Simulation summary

Calculations on a (001)-oriented surface of ordered NiSn0.75Si0.25 in P21/m, No. 11 with r2SCAN meta-GGA (remark: on (001), nearest to Sn) yield an Ea(H2O* dissociation, r2SCAN) of 1.20 eV, a dissociative adsorption barrier of gas-phase H2O (r2SCAN) of 0.76 eV, an EFS(H2O dissociation, adjacent fragments, r²SCAN) of -0.09 eV and an energy of the H2O dissociation transition state with the r2SCAN functional of 0.755 eV.